Computed values

Cs2KRh(CN)6 [P21/c] was studied in r2SCAN meta-GGA, where its highest polar LO phonon frequency equals 2182 cm^-1. monoclinic perovskite LaVO3 was studied in PBEsol+U, where its highest polar LO phonon frequency equals 660 cm^-1. Within r2SCAN meta-GGA, ScWN3 [P21/m] is found to have a highest polar LO phonon frequency of 977 cm^-1. Within r²SCAN and r²SCAN+rVV10, MgCd2ZnSe4 [I-4] is found to have a highest polar LO phonon frequency of 313 cm^-1. NiPdPt2O6 [Cmmm] was studied in r²SCAN+U and HSE06, where its highest polar LO phonon frequency equals 750 cm^-1. Na2Cd3(P2O7)2 [P-1] was studied in r2SCAN meta-GGA, where its highest polar LO phonon frequency equals 1243 cm^-1. Mg3Mn4O7 [Immm] was studied in r²SCAN+U and HSE06, where its highest polar LO phonon frequency equals 625 cm^-1. SrV2O5 [Pmmn] was studied in r²SCAN+U and HSE06, where its highest polar LO phonon frequency equals 1015 cm^-1. Within r²SCAN+U and HSE06, tetragonal spinel CoMn2O4 is found to have a highest polar LO phonon frequency of 721 cm^-1. Within r2SCAN meta-GGA, Ga2Al2GeO8 [C2/m] is found to have a highest polar LO phonon frequency of 851 cm^-1. Within r2SCAN meta-GGA, InNbB2O6 [Pmn21] (remark: has imaginary modes) is found to have a highest polar LO phonon frequency of 1521 cm^-1. Within r²SCAN+U, BaNiTeO6 [P312] is found to have a highest polar LO phonon frequency of 705 cm^-1. LaMnSbO6 [P312] was studied in r²SCAN+U and HSE06, where its highest polar LO phonon frequency equals 719 cm^-1. Within r2SCAN meta-GGA, scheelite-type CaMoO4 is found to have a highest polar LO phonon frequency of 916 cm^-1. CaMnO2 [R-3m] was studied in r²SCAN+U and HSE06, where its highest polar LO phonon frequency equals 571 cm^-1. CrPSe4 [C2/m] was studied in r²SCAN+rVV10 and PBEsol+U, where its highest polar LO phonon frequency equals 465 cm^-1.